{"compound": "Ba2Pd2Zn15", "space_group": "#166", "method": "DFT-r2SCAN", "C_abs/V of a small sphere in water (400–700 nm) [μm²/μm³]": 15, "C_abs/V of a small sphere in water (700–1350 nm) [μm²/μm³]": 3.3}
{"compound": "As2S5", "space_group": "Fdd2", "method": "r2SCAN and r2SCAN+rVV10", "remark": "signs depend on the cell's orientation", "Pockels coefficient r51 [pm/V]": -5.33, "Pockels coefficient r13 [pm/V]": -4.97, "Pockels coefficient r33 [pm/V]": -2.12, "Pockels coefficient r42 [pm/V]": 0.30, "Pockels coefficient r23 [pm/V]": 0.12}
{"compound": "LaRhSb2", "space_group": "#129", "method": "r2SCAN+rVV10", "plasma energy ħω_p [eV]": 3.72, "√⟨v_F²⟩ [×10⁵ m/s]": 4.70, "resistivity–mean free path product (ρλ) [×10⁻¹⁶ Ω m²]": 19.1, "minimum unscreened plasma frequency [eV]": 2.41, "ωp,max [eV]": 4.23, "resistivity–mean free path product along the best axis [×10⁻¹⁶ Ω m²]": 15.5}
{"compound": "AlMnRuTa", "space_group": "#99", "method": "DFT-r2SCAN", "average volume per atom [Å^3/atom]": 14.4}